{"formula": "Ba4Ta6O19", "sg": "I23", "xc": "r2SCAN meta-GGA", "α_V/3 at 300 K (r2SCAN, full QHA) [ppm/°C]": 8.4, "degree of cancellation of the positive thermal expansivity contribution by negative-γ phonon modes at T = 300 K (r2SCAN meta-GGA) [%]": 1}
{"formula": "Ni2Pt", "sg": "Pnma", "xc": "r2SCAN meta-GGA", "density of states at the Fermi level [per eV per atom]": 0.69}
{"formula": "Ba3(BO3)P", "sg": "No. 194", "case": "sulfur-on-phosphorus substitution", "xc": "r2SCAN with HSE06 band edges", "remark": "further charges may be stable", "charge-state transition level (1+/0) under the CBM [eV]": 0.06}
{"formula": "Bi2MgTiO6 (bismuth magnesium titanate)", "sg": "No. 1", "xc": "r2SCAN meta-GGA", "remark": "signs depend on the cell's orientation", "piezoelectric charge coefficient d11 [pC/N]": -26.6, "piezoelectric charge coefficient d12 [pC/N]": -13.4, "piezoelectric charge coefficient d13 [pC/N]": 15.1, "piezoelectric charge coefficient d14 [pC/N]": -14.6, "piezoelectric charge coefficient d15 [pC/N]": 55.3, "piezoelectric charge coefficient d16 [pC/N]": -19.4}
{"formula": "Zr5Li", "sg": "No. 123", "xc": "r2SCAN meta-GGA", "remark": "without LO-TO splitting", "maximum zone-center phonon frequency (no LO-TO splitting) [cm⁻¹]": 359}
{"formula": "Y2Pd3AgAl4", "sg": "No. 115", "xc": "r2SCAN meta-GGA", "remark": "metallic, and in good metals electrons carry most of the heat", "ratio of bulk to shear moduli (K/G)": 6.77, "longitudinal elastic wave velocity (v_l) [km s⁻¹]": 4.55, "speed of sound (transverse waves) [km s⁻¹]": 1.60, "Debye sound velocity v_D [km s⁻¹]": 1.82, "Debye temperature (Θ_D) [K]": 204, "κ_min [W/m-K]": 0.61}
{"formula": "PtFe2Pd", "sg": "No. 123", "xc": "PBEsol+DMFT", "largest paramagnetic-state d-shell local moment at long times [μ_B]": 2.736, "largest unscreened (instantaneous) d-shell local moment [μ_B]": 2.907}
{"formula": "Bi3GaO6(0 0 1) surface", "sg": "No. 14", "case": "8.1 Å film", "xc": "HSE06 hybrid DFT", "surface ionization potential [eV]": 5.8}
{"formula": "C-type samarium oxide", "xc": "HSE06 hybrid DFT", "remark": "4f levels left out", "computed E_gap [eV]": 5.3, "expt.": "band gap 5.0 eV (cubic)"}
{"formula": "Tl2PuF6", "sg": "Immm", "xc": "r2SCAN+U", "computed E_gap [eV]": 1.8}
{"formula": "Pm-3m YZn(100) on Pnma BaCO3(101)", "xc": "r2SCAN+rVV10 with HSE06 band edges", "remark": "this method failed a lab check: a barrier's change between two metals on one substrate", "n-type Schottky barrier [eV]": 0.646, "p-type Schottky barrier [eV]": 5.62}
{"formula": "Cu3Mg2SbO6", "sg": "No. 167", "xc": "r2SCAN meta-GGA", "gravimetric heat capacity at constant volume (298 K) [J/(g K)]": 0.497}
{"formula": "Ag2ZnSiSe2S2", "sg": "C2", "xc": "r2SCAN meta-GGA", "E_f [eV/atom]": -0.5}
{"formula": "Ti4Cd3", "sg": "I4/mmm", "xc": "r2SCAN meta-GGA", "modulus of rigidity [GPa]": 29, "Young's modulus of elasticity [GPa]": 79}
{"formula": "LaTaAs2", "sg": "No. 166", "xc": "HSE06 hybrid DFT", "E_f [eV/atom]": -1.0}
{"formula": "Sc4OsCl4", "sg": "No. 15", "case": "at 600 K", "xc": "r2SCAN meta-GGA", "frequency at 50% cumulative lattice thermal conductivity for 100 nm grains [cm⁻¹]": 56, "frequency at 90% cumulative lattice thermal conductivity for 100 nm grains [cm⁻¹]": 159}